Computed values

SrPd5Ga2 [Immm] | r²SCAN | distance to the convex hull: 23 meV atom⁻¹ | cohesive energy: 4.16 eV per atom | density of states at the Fermi energy: 0.28 per eV per atom | unrenormalized Sommerfeld coefficient γ0: 5.28 mJ/(mol K²) | ρ: 8.82 g/cm3
TiMo [Cmmm] | r²SCAN | distance to the convex hull: 44 meV atom⁻¹ | cohesive energy: 5.23 eV per atom | density of states at the Fermi energy: 1.09 per eV per atom | unrenormalized Sommerfeld coefficient γ0: 5.12 mJ/(mol K²) | ρ: 7.47 g/cm3
Y8RuAg2 [C2/m] | r²SCAN | distance to the convex hull: 44 meV atom⁻¹ | cohesive energy: 4.29 eV per atom | density of states at the Fermi energy: 0.67 per eV per atom | unrenormalized Sommerfeld coefficient γ0: 17.3 mJ/(mol K²) | ρ: 5.73 g/cm3
YNi2Al5 [I4/mmm] | r²SCAN | distance to the convex hull: 83 meV atom⁻¹ | cohesive energy: 4.46 eV per atom | density of states at the Fermi energy: 0.35 per eV per atom | unrenormalized Sommerfeld coefficient γ0: 6.56 mJ/(mol K²) | ρ: 4.56 g/cm3
Ti6In2S [P-62m] | r²SCAN | distance to the convex hull: 28 meV atom⁻¹ | cohesive energy: 4.51 eV per atom | density of states at the Fermi energy: 0.66 per eV per atom | unrenormalized Sommerfeld coefficient γ0: 13.95 mJ/(mol K²) | ρ: 5.84 g/cm3
Hf2Ir2Co2ZnIn [P-4m2] | PBEsol+DMFT | Sommerfeld coefficient: 30.504 mJ/(mol K²)
Ni6RuPt5 [Immm] | r²SCAN | distance to the convex hull: 43 meV atom⁻¹ | cohesive energy: 5.29 eV per atom | density of states at the Fermi energy: 1.10 per eV per atom | unrenormalized Sommerfeld coefficient γ0: 31.2 mJ/(mol K²) | ρ: 15.17 g/cm3 | spin-orbit-corrected formation energy per atom: -0.065 eV per atom
NaMnO2 [Pmmn] | r2SCAN+U | Cv (T = 50 K): 7.6 J/(mol K) | Cv (T = 100 K): 30.4 J/(mol K) | Cv (T = 200 K): 63.2 J/(mol K) | Cv (T = 298 K): 78.8 J/(mol K) | Cv (T = 600 K): 93.6 J/(mol K) | Cv (T = 1000 K): 97.6 J/(mol K)
DyZn12 [I4/mmm] | r²SCAN | distance to the convex hull: 0.0 meV atom⁻¹ | density of states at the Fermi energy: 0.18 per eV per atom | unrenormalized Sommerfeld coefficient γ0: 5.5 mJ/(mol K²) | ρ: 8.04 g/cm3
BaSr2O3 [Immm] | r²SCAN | phonon contribution to the entropy (T = 50 K): 16.8 J/(mol K) | phonon contribution to the entropy (T = 100 K): 57.6 J/(mol K) | phonon contribution to the entropy (T = 200 K): 130.8 J/(mol K) | phonon contribution to the entropy (T = 298 K): 183.0 J/(mol K) | phonon contribution to the entropy (T = 600 K): 282.6 J/(mol K) | phonon contribution to the entropy (T = 1000 K): 358.2 J/(mol K)
an amorphous solid of 5.0% Ga, 10.0% Ge, 85.0% Se by atoms | r2SCAN+rVV10 (remark: a learned potential made the glass) | vibrational entropy at 300 K: 5.12 k_B per atom | zero-point vibrational energy: 26.0 meV atom⁻¹
NiVO4 [Imma], +2.4% biaxial strain in the (001) plane, other dimensions held | PBEsol+DMFT | Sommerfeld coefficient: 26.652 mJ/(mol K²)
Ca2Co [Pnma] | r2SCAN+rVV10 | distance to the convex hull: 131 meV atom⁻¹ | cohesive energy: 3.01 eV per atom | density of states at the Fermi energy: 0.83 per eV per atom | unrenormalized Sommerfeld coefficient γ0: 5.91 mJ/(mol K²) | ρ: 2.57 g/cm3
LaIr2GaSn [P4/nmm] | r²SCAN | distance to the convex hull: 44 meV atom⁻¹ | cohesive energy: 5.57 eV per atom | density of states at the Fermi energy: 0.67 per eV per atom | unrenormalized Sommerfeld coefficient γ0: 7.90 mJ/(mol K²) | ρ: 11.53 g/cm3 | spin-orbit-corrected formation energy per atom: -0.703 eV per atom
BaPtAl [Pnma] | r²SCAN | distance to the convex hull: 87 meV atom⁻¹ | cohesive energy: 4.60 eV per atom | density of states at the Fermi energy: 0.61 per eV per atom | unrenormalized Sommerfeld coefficient γ0: 4.32 mJ/(mol K²) | ρ: 7.30 g/cm3 | spin-orbit-corrected formation energy per atom: -0.810 eV per atom
Sr2Rh3Sn4 [Fmmm] | r²SCAN | distance to the convex hull: 116 meV atom⁻¹ | cohesive energy: 4.23 eV per atom | density of states at the Fermi energy: 0.45 per eV per atom | unrenormalized Sommerfeld coefficient γ0: 9.54 mJ/(mol K²) | ρ: 7.61 g/cm3 | spin-orbit-corrected formation energy per atom: -0.564 eV per atom
Pd3Pt4Cu2 [C2/m] | r²SCAN | distance to the convex hull: 24 meV atom⁻¹ | cohesive energy: 4.84 eV per atom | density of states at the Fermi energy: 1.24 per eV per atom | unrenormalized Sommerfeld coefficient γ0: 26.37 mJ/(mol K²) | ρ: 15.71 g/cm3 | spin-orbit-corrected formation energy per atom: -0.084 eV per atom
Co5IrTe12 [C2/m] | r2SCAN+rVV10 | distance to the convex hull: 45 meV atom⁻¹ | cohesive energy: 3.65 eV per atom | density of states at the Fermi energy: 0.45 per eV per atom | unrenormalized Sommerfeld coefficient γ0: 19.1 mJ/(mol K²) | ρ: 7.95 g/cm3 | spin-orbit-corrected formation energy per atom: -0.170 eV per atom
KAgZrSeS2 [P21/m] | r²SCAN | phonon contribution to the entropy (T = 50 K): 30.0 J/(mol K) | phonon contribution to the entropy (T = 100 K): 81.6 J/(mol K) | phonon contribution to the entropy (T = 200 K): 163.2 J/(mol K) | phonon contribution to the entropy (T = 298 K): 217.8 J/(mol K) | phonon contribution to the entropy (T = 600 K): 319.2 J/(mol K) | phonon contribution to the entropy (T = 1000 K): 394.8 J/(mol K)
Li3Ce3MnSe8 [R-3m] | r²SCAN | distance to the convex hull: 56 meV atom⁻¹ | cohesive energy: 4.31 eV per atom | density of states at the Fermi energy: 1.04 per eV per atom | unrenormalized Sommerfeld coefficient γ0: 36.9 mJ/(mol K²) | ρ: 4.97 g/cm3
RhRuAl2 [Fm-3m] | GGA-PBEsol | lowest optical phonon frequency at Γ (imaginary shown as negative): 215.2 cm⁻¹ | coefficient of linear expansion at 300 K averaged over the three principal axes: 7.747 ppm/K | Grüneisen γ(300 K): 1.801 | heat capacity at constant pressure (300 K): 90.04 J/(mol K) | standard entropy at 298.15 K: 96.52 J/(mol K)
Pt7Ge [Fm-3m] | r²SCAN | distance to the convex hull: 37 meV atom⁻¹ | cohesive energy: 5.58 eV per atom | density of states at the Fermi energy: 1.12 per eV per atom | unrenormalized Sommerfeld coefficient γ0: 21.20 mJ/(mol K²) | ρ: 19.55 g/cm3 | spin-orbit-corrected formation energy per atom: -0.109 eV per atom
Hf6CoPt2 [Amm2] | r²SCAN | distance to the convex hull: 90 meV atom⁻¹ | cohesive energy: 6.59 eV per atom | density of states at the Fermi energy: 0.86 per eV per atom | unrenormalized Sommerfeld coefficient γ0: 18.27 mJ/(mol K²) | ρ: 14.7 g/cm3 | spin-orbit-corrected formation energy per atom: -0.574 eV per atom
HoNiGe3 [Cmmm] | r²SCAN | distance to the convex hull: 0.0 meV atom⁻¹ | density of states at the Fermi energy: 0.25 per eV per atom | unrenormalized Sommerfeld coefficient γ0: 2.90 mJ/(mol K²) | ρ: 8.32 g/cm3